Calculations on Co₄SbSc₅ in P4/mmm with DFT-HSE06 (remark: doubtful: it relaxed to a cell whose proportions differ from the given one's by over 8%) yield a conventional cell volume of 178.9 Å³, a number of formula units Z of 1 and a volume per atom of 17.89 Å³. Calculations on AgCuGa₂Se₂Te₂ in C2 with r2SCAN+rVV10 yield a conventional cell volume of 410.4 Å³, a number of formula units Z of 2 and a volume per atom of 25.65 Å³. Calculations on AgRu₂Ti in I4̄m2 with DFT-PBEsol yield a conventional cell volume of 115.4 Å³ and a number of atoms in the cell of 8. Calculations on CrCuTe₄ in P2/m with MACE-MPA-0 (machine-learned potential) yield a conventional cell volume of 160.5 Å³, a number of atoms in the cell of 6 and a volume per atom of 26.75 Å³.